Within r2SCAN+rVV10, the (11-1) surface of Ba3LaO4 [C2/m] is found to have a surface energy of 0.64 J/m².
Within vdW-DF2, the (001) surface plane of orthorhombic Au5Ag6Cu [#71] (d_slab = 6.0 Å) (remark: doubtful: it includes the strain energy of another functional's geometry) is found to have a surface energy of 0.50 J/m².
The (105) surface plane of tetragonal BaY2O2 [#139] was studied in r2SCAN+rVV10, where its surface energy equals 0.78 J/m².
The (010) surface of Bi4GeS7 [Cm] (ending in Bi4GeS7 over Bi4GeS7) was studied in r2SCAN+rVV10, where its surface energy equals 0.53 J/m².